Simulation summary

InSbSe3 (No. 36), conduction electrons by r2SCAN + spin-orbit coupling (remark: The undoped crystal's own electrons and holes change the coefficient by 10 μV/K or more up to 10¹⁸ per cm³ at 600 K and up to 10¹⁹ at 900 K, and the second set's often at heavier doping and lower temperature too. Those values hang on the gap, and on giving electrons and holes the same relaxation time. r2SCAN usually makes a gap too narrow. HSE06 gives these bands a gap of 0.58 eV) => maximum S²σ/τ at 300 K 7.5 ×10¹⁰ W/(m K² s), maximum S²σ/τ at 600 K 25 ×10¹⁰ W/(m K² s), maximum S²σ/τ at 900 K 45 ×10¹⁰ W/(m K² s)
MgGaAlTeSe3 (No. 1), conduction electrons by r2SCAN + spin-orbit coupling => maximum S²σ/τ at 300 K 6.6 ×10¹⁰ W/(m K² s), maximum S²σ/τ at 600 K 19 ×10¹⁰ W/(m K² s), maximum S²σ/τ at 900 K 34 ×10¹⁰ W/(m K² s)